Within DFT-LDA, AlRh2Mo [P4/mmm] is found to have a unit cell volume (4 atoms) of 53.71 Å³ and a volume per atom of 13.43 Å³. Within PET-MAD-S 1.6 (machine-learned potential), Sc5GeTe5 [C2/m] is found to have a unit cell volume of 588.9 Å³ and a number of formula units Z of 2. Within HSEsol, Sn5TeS4 [Cmc21] is found to have a unit cell volume of 1018 Å³, a number of formula units Z of 4 and a volume per atom of 25.44 Å³. Within DFT (r2SCAN), IrSrSb [Pnma] is found to have a volume of the conventional unit cell of 281.0 Å³ and a number of formula units Z of 4. Zn2Cd2Se2TeS [P31m] was studied in Stillinger-Weber (force field), where its unit cell volume (24 atoms) equals 618.8 Å³. PdCuTa3 [Fmm2] was studied in DFT (r2SCAN), where its unit cell volume (Z = 4) equals 323.2 Å³. Within DFT (r2SCAN), UScBa2O6 [Fm-3m] is found to have a unit-cell volume (40 atoms) of 616.0 Å³. RbCsGeCl4 [I4mm] was studied in DFT-LDA, where its unit cell volume equals 421.1 Å³, its number of atoms in the cell equals 14 and its volume per atom equals 30.08 Å³. Ga4Te3Se [P-6m2] was studied in PET-MAD-S 1.6+D3(BJ) (machine-learned potential), where its volume of the conventional unit cell equals 459.9 Å³ and its number of formula units Z equals 2. Within DFT (PBE), Sn2BiKO6 [Pmm2] is found to have a unit cell volume of 141.5 Å³ and a number of formula units Z of 1. RhCo4 [I4/m] was studied in DFT (PBEsol), where its conventional cell volume equals 112.6 Å³, its number of formula units Z equals 2 and its volume per atom equals 11.26 Å³. Dy4Se3 [R-3m] was studied in r²SCAN+rVV10, where its unit cell volume (hexagonal axes) equals 525.8 Å³ and its number of atoms in the cell equals 21. SnGeS4 [P-42_1m] was studied in DFT (r2SCAN), where its cell volume V (12 atoms) equals 262.3 Å³. GaGeSi3As [P2_12_12_1] was studied in r²SCANh, where its unit cell volume (24 atoms) equals 526.3 Å³. B6N3As2P [P31m] was studied in MACE-MPA-0 (machine-learned potential), where its cell volume (12 atoms) equals 116.0 Å³ and its volume per atom equals 9.666 Å³. Within GFN1-xTB (tight binding), TiS2 [P-3m1] (remark: doubtful: it relaxed to a cell whose proportions differ from the given one's by over 8%) is found to have a unit cell volume (3 atoms) of 51.96 Å³.